DFT results

Calculations on MnO4Pr in I4_1/amd with r2SCAN (remark: 4f moments left out) yield a magnetic moment of 0.00 μB per formula unit.
Calculations on KTcO(PO4) in C2/c with HSE06 yield a magnetic moment of 0.00 μB per formula unit.